Calculated properties

Within r²SCAN, Ni3ZnSi2 in P6/mmm is found to have a ΔE_hull of 31 meV atom⁻¹, an E_coh of 4.54 eV per atom, a total DOS at the Fermi energy of 0.48 per eV per atom, an unrenormalised electronic heat capacity coefficient of 6.78 mJ/(mol K²) and a density ρ of 6.41 g/cc.
Ce2TiTaN5 in Cmc21 was studied in r²SCAN, where its ΔE_hull equals 47 meV atom⁻¹, its E_coh equals 6.58 eV per atom, its total DOS at the Fermi energy equals 0.50 per eV per atom, its unrenormalised electronic heat capacity coefficient equals 10.53 mJ/(mol K²), its density ρ equals 8.29 g/cc and its ΔH_f (incl. SOC) equals -1.635 eV per atom.
Cu3VS2Te2 in Cmm2 was studied in PET-OMAD-S (machine-learned potential), where its softest optical mode frequency at q = 0 (negative if unstable) equals 67.67 1/cm, its directionally averaged linear coefficient of thermal expansion (CTE) at 300 K equals 10.06 ppm/K, its Grüneisen parameter at 300 K equals 0.683, its heat capacity at constant pressure (300 K) equals 184.16 J/(mol K) and its entropy S at T = 298.15 K equals 262.72 J/(mol K).
Sr2CuNiGeSi in Pmm2 was studied in PBEsol+DMFT, where its Sommerfeld coefficient equals 8.742 mJ/(mol K²).
AgNpTiS4 in Imma was studied in r²SCAN, where its ΔE_hull equals 32 meV atom⁻¹, its E_coh equals 4.82 eV per atom, its total DOS at the Fermi energy equals 0.27 per eV per atom, its unrenormalised electronic heat capacity coefficient equals 4.41 mJ/(mol K²), its density ρ equals 5.51 g/cc and its ΔH_f (incl. SOC) equals -1.399 eV per atom.
Within r²SCAN, Mg2SbN in P6_3/mmc is found to have a ΔE_hull of 33 meV atom⁻¹, an E_coh of 3.35 eV per atom, a total DOS at the Fermi energy of 0.10 per eV per atom, an unrenormalised electronic heat capacity coefficient of 0.92 mJ/(mol K²), a density ρ of 4.59 g/cc and a ΔH_f (incl. SOC) of -0.666 eV per atom.
Within r²SCAN, CrH2 in I4/mmm is found to have a S_vib at 50 K of 1.5 J/(mol K), a S_vib at 100 K of 7.5 J/(mol K), a S_vib at 200 K of 20.7 J/(mol K), a S_vib at 298 K of 31.5 J/(mol K), a S_vib at 600 K of 61.8 J/(mol K) and a S_vib at 1000 K of 93.3 J/(mol K).
A15 Nb3Rh was studied in first-order quasi-harmonic phonons in HSE06 (with r2SCAN's k-mesh correction), where its HSE06 direction-averaged linear CTE at 300 K equals 5.4 ppm/K, its average linear CTE (300–1000 K, HSE06) equals 5.6 ppm/K, its average Grüneisen parameter at 300 K (HSE06) equals 1.53, its rate of pressure rise with temperature at constant volume (HSE06, 300 K) equals 3.58 MPa/K, its Reuss bound on the bulk modulus at 300 K calculated with the HSE06 hybrid functional equals 219.2 GPa and its C_p(300 K) from HSE06 equals 96.0 J/(mol K).
β-Po was studied in r2SCAN+rVV10, where its ΔE_hull equals 24 meV atom⁻¹, its E_coh equals 2.44 eV per atom, its total DOS at the Fermi energy equals 0.56 per eV per atom, its unrenormalised electronic heat capacity coefficient equals 1.31 mJ/(mol K²), its density ρ equals 9.52 g/cc and its ΔH_f (incl. SOC) equals 0.001 eV per atom. Measurements on it find a density of 9.4 g/cm³ (β, simple rhombohedral). Measurements on Po (Pm-3m) find a cohesive energy of 145 kJ/mol, or 1.5 eV per atom (0 K).
NiCo6Ge in P-6m2 was studied in PBEsol+DMFT, where its Sommerfeld coefficient equals 87.92 mJ/(mol K²).
Mg3SbP in P6_3cm was studied in PET-MAD, harmonic, on a structure that the potential relaxed and DFT didn't, where its first phononic band gap edge ratio from a machine-learned interatomic potential (upper/lower, 1 when there is no gap) equals 1.11, its zero-point energy from a machine-learned potential equals 36.9 meV atom⁻¹ and its vibrational contribution to the entropy at T = 298 K (ML potential) equals 154.5 J/(mol K).
Within PBEsol+DMFT, TiMo4Co in C2/m is found to have a Sommerfeld coefficient of 32.652 mJ/(mol K²).
Within PBEsol+DMFT, WRu2Pt in Cmcm is found to have a Sommerfeld coefficient of 4.940 mJ/(mol K²).
Hg2CdTeSe2 in Cmc2_1 was studied in r2SCAN+rVV10, where its constant-volume heat capacity (Cv, 50 K) equals 80.4 J/(mol K), its constant-volume heat capacity (Cv, 100 K) equals 121.2 J/(mol K), its constant-volume heat capacity (Cv, 200 K) equals 141.0 J/(mol K), its constant-volume heat capacity (Cv, 298 K) equals 145.8 J/(mol K), its constant-volume heat capacity (Cv, 600 K) equals 148.8 J/(mol K) and its constant-volume heat capacity (Cv, 1000 K) equals 149.4 J/(mol K).
Within r2SCAN+rVV10, Cs2OsP2 in Ibam is found to have a ΔE_hull of 64 meV atom⁻¹, an E_coh of 3.89 eV per atom, a total DOS at the Fermi energy of 0.57 per eV per atom, an unrenormalised electronic heat capacity coefficient of 6.70 mJ/(mol K²), a density ρ of 5.38 g/cc and a ΔH_f (incl. SOC) of -0.429 eV per atom.
Within PBEsol+DMFT, MoPt7 in I4/mmm is found to have a Sommerfeld coefficient of 29.264 mJ/(mol K²).
Sc6Ni5Ir in Cmmm was studied in r²SCAN, where its ΔE_hull equals 5 meV atom⁻¹, its E_coh equals 5.13 eV per atom, its total DOS at the Fermi energy equals 0.63 per eV per atom, its unrenormalised electronic heat capacity coefficient equals 17.9 mJ/(mol K²), its density ρ equals 6.62 g/cc and its ΔH_f (incl. SOC) equals -0.578 eV per atom.
NaAlSi in P4/nmm was studied in GGA-PBEsol, where its entropy S at T = 298.15 K equals 84.63 J/(mol K).
Within PBEsol+DMFT, MoPt2-type VPt2 in Immm (-1.5% biaxial strain in the (010) plane) is found to have a Sommerfeld coefficient of 5.670 mJ/(mol K²).
RuRhPt in Pmmn was studied in r²SCAN, where its ΔE_hull equals 28 meV atom⁻¹, its E_coh equals 5.82 eV per atom, its total DOS at the Fermi energy equals 1.17 per eV per atom, its unrenormalised electronic heat capacity coefficient equals 8.31 mJ/(mol K²), its density ρ equals 15.61 g/cc and its ΔH_f (incl. SOC) equals -0.013 eV per atom.
Within PBEsol+DMFT, Pt2CoAl3 in P4/mmm is found to have a Sommerfeld coefficient of 8.682 mJ/(mol K²).
Within r²SCAN, YPd6Ga4 in P-6m2 is found to have a ΔE_hull of 0.0 meV atom⁻¹, an E_coh of 4.43 eV per atom, a total DOS at the Fermi energy of 0.50 per eV per atom, an unrenormalised electronic heat capacity coefficient of 13.0 mJ/(mol K²) and a density ρ of 9.38 g/cc.
Within r2SCAN+rVV10, Hg3Ga2I2 in P2/m is found to have a ΔE_hull of 115 meV atom⁻¹, an E_coh of 1.70 eV per atom, a total DOS at the Fermi energy of 0.21 per eV per atom, an unrenormalised electronic heat capacity coefficient of 3.43 mJ/(mol K²), a density ρ of 7.46 g/cc and a ΔH_f (incl. SOC) of -0.097 eV per atom.
Sr2NiCuP2(11-20) surface in P-6m2 (5.9 Å film) was studied in PBEsol+DMFT, where its Sommerfeld coefficient equals 12.288 mJ/(mol K²).